We ran r²SCAN0 on gahnite (ZnAl2O4) and found that its enthalpy of formation is -2.98 eV atom⁻¹. Measurements on it find a formation enthalpy of -2071 kJ/mol (298 K).
We ran r²SCAN on Pt2CuSn (I4/mmm) and found that its enthalpy of formation is -0.36 eV atom⁻¹.